First-principles data

rhombohedral LaH2I (space group R-3m), 2D form, 1 layer thick
functional: SevenNet-0+D3(BJ) (machine-learned potential)
cleavage energy Ecl: 0.23 J/m^2

orthorhombic CaIrGa2Al2 (space group Pmma)
functional: r²SCAN
interband part of Im ε(ω) at a photon energy of 3 eV: 18
interband part of Im ε(ω) at a photon energy of 5 eV: 7.6

tetragonal AgMg2AlTe4 (space group I-42m), lithium substitutional on magnesium (LiMg), at the defect's most favorable μ limit
functional: r2SCAN+rVV10 with HSE06 band edges
remark: further charges may be stable
midgap formation energy: 0.00 eV

tetragonal Zr2Ge (space group I4/mcm)
functional: HISS
lowest zone-center optical phonon frequency (negative if imaginary): 129.9 1/cm

melt-quenched amorphous C48Si27H15N10 (density 2.221 g/cm³)
functional: r2SCAN+rVV10
remark: a learned potential made the glass
Cahill minimum lattice thermal conductivity at 300 K: 1.5 W m-1 K-1
κ_min (Cahill-Pohl, high-T limit): 2.2 W m-1 K-1
compressional wave velocity: 9.07 km/s
transverse acoustic velocity: 5.29 km/s

hexagonal Nb2CSi(11-20) surface (space group P6_3/mmc), 4.8 Å thick film
functional: HSE
workfunction: 4.04 eV

tetragonal Ra2Cu3O4Br2 (space group I4/mmm)
functional: r2SCAN+U
site-projected magnetic moment of O: 0.08 μB

Ba4PbCl10 (space group R-3m)
functional: r2SCAN+rVV10
rms atomic displacement of barium per Cartesian direction at 0 K: 0.042 Å
rms atomic displacement of lead per Cartesian direction at 0 K: 0.051 Å
rms atomic displacement of chlorine per Cartesian direction at 0 K: 0.061 Å

Sn3S2Se4, neutral Sn-on-Se antisite (site 2 of 2) in a sheet, 27-atom cell, from the pure elements
functional: DFT-LDA
remark: doubtful: it includes the strain energy of another functional's geometry
formation energy E_f: 1.14 eV

tetragonal Y6Sc2CN (space group P4/mmm), cell parameters taken from Y6Ga2CN
functional: OFR2
density of states within about 0.2 eV of the Fermi energy: 1.290 states/eV per atom

InSnBi (space group I41md)
functional: r2SCAN+rVV10
formation energy per atom: 0.04 eV/atom

tetragonal Ba2Ag2SeTeH2 (space group P4mm)
functional: HISS+SOC
lowest zone-center optical phonon frequency (negative if imaginary): 48.40 1/cm